Simulation summary

We ran r2SCAN meta-GGA on rhombohedral InZr4S8 (space group R-3m) and found that its unit cell volume (hexagonal axes, 39 atoms) is 1040 Å³ and its volume per atom is 26.67 Å³.